r2SCAN predicts that Pt5IrLa6 (C2/m) has a cell volume per atom of 26.8 Å^3/atom.